crystal; symmetry; functional; remark; result
L21 Co2FeSn; -; DFT (r2SCAN); -; magnetic moment 6.0 μB/formula unit
CuCrTiTe4; Ima2; DFT (PBE); another spin order may be lower; total magnetic moment per formula unit 2.93 μB
CuCr2O3; C2/m; DFT (PBEsol); another spin order may be lower; total magnetic moment 0.99 μB/formula unit
Ni2Ir; Cmcm; r2SCAN+rVV10; the magnetic order is undecided; net moment 1.82 μB/formula unit
Na2NiTiO4; P2/m; r2SCAN+U; -; total magnetic moment 0.00 μB/formula unit
SrSc3As3; C2/m; DFT (r2SCAN); the magnetic order is undecided; total spin moment 0.2 μB per formula unit
BeCd7SnSi7As12P4; P1; HSEsol; -; total magnetic moment 0.00 μB per formula unit
Tl4BaSnTe4; R-3m; r2SCAN+rVV10; -; total magnetization per formula unit 0.00 Bohr magnetons
Fe4SbAs; Imma; DFT (PBEsol); another spin order may be lower; total magnetic moment 8.16 μB/formula unit
Ca3VSe4; Pm-3m; RPBE+U; -; total magnetic moment 0.00 μB/formula unit
CsAgC2; P42/mmc; r2SCAN+rVV10; -; total magnetic moment per formula unit 0.00 μB
FeCo4Ni4; I4/mmm; r2SCAN+rVV10; -; magnetic moment 12.88 μB per formula unit